When a Sc3Ru4Bi(110) slab (Im-3m, no. 229) is calculated with RPBE (remark: on the ScRu side of (110), next to Ru and Sc), the RPBE energy barrier for N2 dissociation from the molecularly adsorbed state is 1.45 eV, the transition-state energy E_TS for dissociative adsorption of N2 with the RPBE functional is 0.08 eV and the final-state energy E_FS for N2 dissociation (adjacent fragments, RPBE) is -0.70 eV.
We ran DFT-HSE06 on Ni2MnGeO6 (R3, no. 146) and found that its calculated smallest direct band-gap energy E_g,dir is 2.79 eV.
We ran optPBE-vdW on La3CuZrS7 (P6_3, no. 173) (+2.4% biaxial (10-10) strain at constant perpendicular cell length) and found that its calculated direct gap E_g,dir is 2.049 eV.
When RbFeCl3·2H2O (Pcca, no. 54) is calculated with r²SCAN+U, the separation of the two highest valence bands in the VBM spin channel is 0.00 eV.
We ran r²SCAN with HSE06's shift on amorphous Zn53Sn39Ga8 oxide (remark: a learned potential made the glass) and found that its refractive index n at λ = 633 nm is 2.057.
We ran DFT-r2SCAN on amorphous Fe69Co15Ta10Zr6 (remark: a learned potential made the glass) and found that its isochoric specific heat capacity from harmonic phonons at 100 K is 0.201 J/g·K, its isochoric specific heat capacity from harmonic phonons at 150 K is 0.265 J/g·K, its isochoric specific heat capacity from harmonic phonons at 200 K is 0.297 J/g·K, its isochoric specific heat capacity from harmonic phonons at 250 K is 0.314 J/g·K, its isochoric specific heat capacity from harmonic phonons at 300 K is 0.324 J/g·K and its isochoric specific heat capacity from harmonic phonons at 400 K is 0.335 J/g·K.
We ran r²SCAN shifted to the HSE06 gap on NiInCr4S8 (F-43m) and found that its static refractive index n(0) is 3.08, its electronic part of the relative permittivity (ε_el) is 9.50, its n at 589 nm is 3.23, its direct absorption edge (α = 1 μm⁻¹) is 1.67 eV, its calculated absorption onset relative to the band gap is 0.13 eV and its direct absorption edge (α = 10 μm⁻¹) is 1.92 eV.
We ran DFT-r2SCAN on Cu2ZnF6 (Pnnm, no. 58) and found that its shear modulus G is 27.2 GPa, its elastic modulus (E) is 70.7 GPa, its ν is 0.30, its density is 4.72 g/cm^3, its bulk modulus B is 51.8 GPa and its universal anisotropy index A^U is 1.0.